First-principles data

rhombohedral Bi (R-3m) | LDA | cell volume (hexagonal axes, 6 atoms): 200.7 Å³
orthorhombic TiNbN$_2$ (Pmm2) | GGA-PBEsol | cell volume: 40.37 Å³ | number of formula units Z: 1
Ca2AuBi (P21/m) | r2SCAN+rVV10 | cell volume: 224.0 Å³ | number of atoms in the cell: 8
orthorhombic Ca$_3$CdS$_4$ (Pmmm) | r²SCAN | cell volume: 180.1 Å³ | number of formula units Z: 1 | volume per atom: 22.51 Å³
tetragonal Zr$_2$N$_2$O (I4/mmm) | HSE | cell volume: 176.1 Å³ | number of formula units Z: 2
rhombohedral CuBiSe$_2$ (R3m) | HSE | cell volume (hexagonal axes, Z = 3): 344.2 Å³ | volume per atom: 28.68 Å³
monoclinic BaLuLiTe$_3$ (P2$_1$/m) | r²SCAN | cell volume: 399.2 Å³ | number of formula units Z: 2
cubic Au$_2$Pb (Fd$\bar{3}$m) | LDA | cell volume (Z = 8): 493.5 Å³
hexagonal LiTiNO (P$\bar{6}$m2) | PET-MAD-S 1.6 (machine-learned potential) | cell volume: 40.17 Å³ | number of formula units Z: 1 | volume per atom: 10.04 Å³
tetragonal calcium molybdate (P4/nbm) | r²SCAN | cell volume (Z = 2): 153.6 Å³ | volume per atom: 12.80 Å³
La3Co4Si2B2I (I-4m2) | r²SCAN | cell volume: 448.3 Å³ | number of atoms in the cell: 24 | volume per atom: 18.68 Å³
NaCl3 (R-3m) | vdW-DF-cx | cell volume (hexagonal axes, Z = 3): 352.8 Å³ | volume per atom: 29.40 Å³
cubic Rb$_2$TlBiCl$_6$ (Fm$\bar{3}$m) | GGA-PBEsol | cell volume: 1431 Å³ | number of atoms in the cell: 40 | volume per atom: 35.77 Å³
rhombohedral Rb$_3$K$_2$LiBi$_2$ (R$\bar{3}$m) | MACE-MPA-0 (machine-learned potential) | cell volume (hexagonal axes): 1011 Å³ | number of formula units Z: 3 | volume per atom: 42.14 Å³
GdIBr2 (C2/m) | r2SCAN+rVV10 | cell volume (Z = 4): 612.5 Å³
tetragonal copper cadmium germanium selenide | r²SCAN | cell volume: 369.9 Å³ | number of formula units Z: 2